## Pt6Te5S (R32)
MS1 results
DOS near EF (about ±0.4 eV): 0.533 states/eV per atom

## infinite-layer CaCuO2, silver atom occupying a calcium lattice site (AgCa), 1-in-8 replacement
SOGGA results
DOS near EF (about ±0.4 eV): 0.358 states/eV per atom

## Mg5GaSn (P4/mmm, no. 123), neutral gallium-on-tin antisite defect (GaSn), 28-atom supercell
r2SCAN+rVV10 results
DOS near EF (about ±0.4 eV): 0.268 states/eV per atom

## RuBi2O6 (C2/m, no. 12), +1.6% biaxial strain parallel to (100), zero out-of-plane strain
PBEsol results
DOS near EF (about ±0.4 eV): 0.361 states/eV per atom
strain energy: 6.397 meV/atom
average in-plane normal stress (+ tensile, − compressive): 5.156 GPa

## W4Ge3Si5 (Amm2, no. 38), aluminum atom occupying a silicon lattice site (AlSi) (next to 3 Ge, 2 Si and 5 W), 5% Al substitution
optB88-vdW results
DOS near EF (about ±0.4 eV): 0.208 states/eV per atom

## Ba2Ir3RhGa10 (Cm)
HSE06 results
DOS near EF (about ±0.4 eV): 0.360 states/eV per atom

## HfNb3Co8Al4 (Pm-3m, no. 221)
HSE06 results
DOS near EF (about ±0.4 eV): 0.321 states/eV per atom
spin polarisation near the Fermi level: 30.30 %
largest atomic spin magnetic moment: 1.273 μ_B

## MoN (I4/mmm, no. 139), same cell size and shape as CrN
SCAN+rVV10 results
DOS near EF (about ±0.4 eV): 0.648 states/eV per atom

## Hf5Sn3 (P6_3/mcm, no. 193)
HSE12s results
DOS near EF (about ±0.4 eV): 0.460 states/eV per atom

## Hf3Te2 (I4/mmm)
optB88-vdW results
DOS near EF (about ±0.4 eV): 0.625 states/eV per atom

## La2Ni (C2/m), neutral Ni vacancy, 30-atom cell
r2SCAN results
DOS near EF (about ±0.4 eV): 1.145 states/eV per atom

## Ti4ZnInN2 (P-6m2, no. 187), sulfur atom occupying a nitrogen lattice site (SN), 1-in-8 replacement
r2SCAN+D3(BJ)-ATM results
DOS near EF (about ±0.4 eV): 0.461 states/eV per atom

## Al3B3N4As2 (P3m1, no. 156)
HSE06 results
DOS near EF (about ±0.4 eV): 0.088 states/eV per atom

## Ti2V2GeSi (P4mm)
HSE12s results
DOS near EF (about ±0.4 eV): 0.447 states/eV per atom

## Nb4VCrC2N4 (Cm, no. 8), -1.5% equibiaxial strain in (100)
PBEsol results
DOS near EF (about ±0.4 eV): 0.372 states/eV per atom
strain energy: 10.27 meV/atom
average in-plane normal stress (+ tensile, − compressive): -11.33 GPa

## TaMn3Ni12 (P4/mmm, no. 123), iron atom occupying a nickel lattice site (FeNi) (site 3 of 5), 8.33% Fe substitution
optB88-vdW results
DOS near EF (about ±0.4 eV): 0.967 states/eV per atom
spin polarisation near the Fermi level: 15.50 %
net spin magnetic moment per cell: 14.51 μ_B
largest atomic spin magnetic moment: 3.256 μ_B

## Ta5AlSi2 (I4/mcm), neutral Ta vacancy (11-fold site), 32-atom cell
r2SCAN results
DOS near EF (about ±0.4 eV): 0.372 states/eV per atom

## Mn16PbGe (C2/m, no. 12)
r2SCAN+rVV10 results
DOS near EF (about ±0.4 eV): 1.100 states/eV per atom

## MoPt12 (Im-3, no. 204)
revTPSS results
DOS near EF (about ±0.4 eV): 1.082 states/eV per atom

## IrAl3 (P6_3/mmc, no. 194)
r2SCAN+rVV10 results
DOS near EF (about ±0.4 eV): 0.192 states/eV per atom

## Sc3InO (Pm-3m, no. 221), neutral indium-site vacancy (VIn), 35-atom supercell
PBEsol results
DOS near EF (about ±0.4 eV): 0.719 states/eV per atom

## Sr2SnSb2 (P4/mbm), neutral H interstitial, 30-atom cell
HSE06 results
DOS near EF (about ±0.4 eV): 0.426 states/eV per atom

## Ta2MoSe4Te2 (P3m1)
r2SCAN results
DOS near EF (about ±0.4 eV): 0.566 states/eV per atom

## PtNiCuAl2 (Cm, no. 8)
PBEsol results
DOS near EF (about ±0.4 eV): 0.453 states/eV per atom

## CdSn6ZnO8 (Pm), neutral O vacancy (site 6 of 8), 32-atom cell
r2SCAN results
DOS near EF (about ±0.4 eV): 0.109 states/eV per atom

## HfVSe3Te (Pm, no. 6), FM ordering
r2SCAN+D3(BJ) results
DOS near EF (about ±0.4 eV): 0.395 states/eV per atom
spin polarisation near the Fermi level: 61.95 %
largest atomic spin magnetic moment: 1.521 μ_B

## MoAs2 (Pa-3, no. 205)
r2SCAN results
DOS near EF (about ±0.4 eV): 0.656 states/eV per atom
spin polarisation near the Fermi level: 49.31 %
largest atomic spin magnetic moment: 2.194 μ_B
energy relative to the C2/m phase: 480.5 meV/atom

## B6C (R-3m, no. 166)
MS-B86bl results
remark: doubtful: the average over energy may be far from the value at the Fermi level itself, and can even change the other way
DOS near EF (about ±0.4 eV): 0.145 states/eV per atom

## Ga3AlSb3N (Pmm2, no. 25)
WC results
DOS near EF (about ±0.4 eV): 0.163 states/eV per atom

## CaCu2As2 (Cmme, no. 67)
r2SCAN results
DOS near EF (about ±0.4 eV): 0.281 states/eV per atom

## Fe2P-type Pt2Ge
PBEsol results
DOS near EF (about ±0.4 eV): 0.234 states/eV per atom

## La2Ir4CuGa3 (P-4m2, no. 115), neutral iridium-site vacancy (VIr) (site 1 of 3), 30-atom supercell
SG4 results
DOS near EF (about ±0.4 eV): 0.506 states/eV per atom